DFT results

Calculations on SrGe₂B₂O₈ in Pnma with r²SCAN yield a unit cell volume (52 atoms) of 615.7 Å³. With AM05, we obtain for antiperovskite AlLu₃C a unit cell volume (Z = 1) of 103.0 Å³. Calculations on RhRbTe₂ in R3m with SCAN yield a cell volume (hexagonal axes, Z = 3) of 349.4 Å³ and a volume per atom of 29.11 Å³. Calculations on Ru₄TiSr₁₀O₂₀ in I4/mmm with r²SCAN yield a conventional cell volume (70 atoms) of 958.3 Å³. With r²SCAN, we obtain for Al₄Ag₄Sr₃ in Immm a unit cell volume of 551.3 Å³ and a number of formula units Z of 2. With r²SCAN, we obtain for InHg₂CuS₄ in I4̄ a conventional cell volume (Z = 2) of 376.0 Å³. Calculations on La5Sn4 in C2/m with GGA-PBEsol yield a unit cell volume (Z = 2) of 566.2 Å³. Calculations on Pd2AlPb3 in Fmm2 with HSEsol yield a volume of the unit cell of 501.6 Å³ and a number of atoms in the cell of 24. With r2SCAN+rVV10, we obtain for RbCsH₄As₂ in Pm a conventional cell volume of 204.3 Å³ and a number of formula units Z of 1. With r2SCAN+D4, we obtain for ScCuS₂ in P3m1 a conventional cell volume of 71.60 Å³ and a number of atoms in the cell of 4. With rVV10, we obtain for HfAg₂Br₂Cl₄ in C2/m a volume of the unit cell of 484.6 Å³ and a number of atoms in the cell of 18. Calculations on Al₄CuNi₂Co in Pmmm with GGA-PBEsol yield a volume of the conventional unit cell of 95.07 Å³ and a number of formula units Z of 1.